Computed values

With r2SCAN, we obtain for Ca₇Pt₃ in P6₃mc a cell volume V of 572.0 Å³, a number of formula units Z of 2 and a volume per atom of 28.60 Å³.
With LDA, we obtain for AlN in Fm3̄m a unit cell volume (Z = 4) of 64.17 Å³.
Calculations on PdNi₃Si₄ in Pm with GFN1-xTB (tight binding) (remark: doubtful: it relaxed to a cell whose proportions differ from the given one's by over 8%) yield a volume of the unit cell of 115.1 Å³ and a number of formula units Z of 1.
With r2SCAN, we obtain for Ni5PtZn6 in Cmmm a volume of the conventional unit cell of 289.2 Å³ and a number of atoms in the cell of 24.
With PBEsol, we obtain for Al₄As₃Sb in P4̄m2 a unit cell volume (8 atoms) of 195.4 Å³.
Calculations on SrCaAuBi in F4̄3m with r2SCAN yield a cell volume (16 atoms) of 471.9 Å³.
With r2SCAN, we obtain for RbCsAu₄P₂ in F222 a unit cell volume (32 atoms) of 1053 Å³.
Calculations on LiTiPtGa in P4/nmm with PBEsol yield a unit cell volume (Z = 2) of 117.9 Å³.
Calculations on Ti₂Cu₂WRu₃ in P4mm with r2SCAN yield a unit cell volume (Z = 1) of 111.3 Å³ and a volume per atom of 13.91 Å³.
Calculations on Sc₂PdPt₃Zn₃ in Cm with r2SCAN yield a unit cell volume (Z = 2) of 280.7 Å³ and a volume per atom of 15.59 Å³.
Calculations on Al₄PAsSb₂ in P4̄m2 with rSCAN yield a cell volume V of 202.2 Å³ and a number of atoms in the cell of 8.
With r2SCAN+U, we obtain for Ag2TiF8 in P1 a unit-cell volume (11 atoms) of 191.2 Å³.